YTh<sub>3</sub>C<sub>2</sub>As<sub>2</sub> [R-3m], spin-orbit: if heavy by the Boltzmann equation for a metal (r²SCAN, scaled by Ziman's formula, with PBEsol's spin-orbit correction) → electrical resistivity due to phonon scattering at 77 K in the Ziman approximation, using r2SCAN with any correction for spin-orbit interaction 14.03 micro-ohm cm
Ge<sub>2</sub>Te<sub>3</sub> [P-3m1] by the Boltzmann equation for a metal (r²SCAN, scaled by Ziman's formula, with PBEsol's spin-orbit correction) → electrical resistivity due to phonon scattering at 77 K in the Ziman approximation, using r2SCAN with any correction for spin-orbit interaction 11.04 micro-ohm cm